{"compound": "CuInLa₄", "space_group": "P4/mmm", "method": "HSE", "remark": "doubtful: it relaxed to a cell whose proportions differ from the given one's by over 8%", "unit-cell volume (6 atoms) [Å³]": 194.8}
{"compound": "CCr₂PtW", "space_group": "P4/mmm", "method": "r²SCAN+rVV10", "unit-cell volume [Å³]": 62.84, "number of formula units Z": 1, "volume per atom [Å³]": 12.57}
{"compound": "Nb2Ru3Sn2", "space_group": "R3m", "method": "r²SCAN", "unit-cell volume (hexagonal axes) [Å³]": 368.4, "number of atoms in the cell": 21, "volume per atom [Å³]": 17.54}
{"compound": "Si", "space_group": "Cmcm", "method": "GGA-PBEsol", "unit-cell volume (8 atoms) [Å³]": 160.3}